At the DFT (PBEsol) level, Ga2AlAsSb2 in #156 shows a unit-cell volume of 160.9 Å³ and a number of atoms in the cell of 6.